When CuTaW3Mo3S14 (space group R3) is calculated with r2SCAN+rVV10, the conventional cell volume (hexagonal axes, Z = 3) is 1195 Å³.
When Ba2ScO2(BO3) (space group Ima2) is calculated with DFT (r2SCAN), the unit-cell volume is 503.6 Å³, the number of atoms in the cell is 36 and the volume per atom is 13.99 Å³.
We ran r2SCAN+rVV10 on Ba3ReN3 (space group P63/m) and found that its unit-cell volume is 327.3 Å³ and its number of formula units Z is 2.
When chromium indium carbide (Cr2InC) (space group P6_3/mmc) is calculated with DFT (r2SCAN) (remark: doubtful: the run may have ended in a false, metastable or unconverged electronic or spin state), the unit cell volume (Z = 2) is 104.4 Å³.
We ran DFT (PBEsol) on In2AlP2As (space group Imm2) and found that its volume of the unit cell (12 atoms) is 293.5 Å³.
We ran MACE-MPA-0+D3(BJ) (machine-learned potential) on calcium lanthanum titanium oxide (CaLa2TiO6) (space group C2/m) and found that its conventional cell volume (20 atoms) is 270.7 Å³.
When ordered Mg0.5Zn0.5O (space group Pmmn) is calculated with rigid-ion Morse (force field), the conventional cell volume is 74.30 Å³, the number of atoms in the cell is 8 and the volume per atom is 9.288 Å³.
When Mg3Te2Se (space group Immm) is calculated with hybrid DFT (HSE06), the conventional cell volume is 290.1 Å³ and the number of formula units Z is 2.
We ran hybrid DFT (HSE06) on BeZn3HgTe5 (space group P1) and found that its unit cell volume is 285.5 Å³ and its number of atoms in the cell is 10.
When NbVFe2Sb2 (space group P-4m2) is calculated with PET-OMat-S (machine-learned potential), the cell volume V (6 atoms) is 102.1 Å³.
When Ba4CuAu2 intermetallic (space group C2/m) is calculated with hybrid DFT (HSE06), the volume of the unit cell (14 atoms) is 575.4 Å³.
We ran DFT (r2SCAN) on copper(II) diphosphate (space group Imm2) and found that its conventional cell volume (22 atoms) is 302.9 Å³.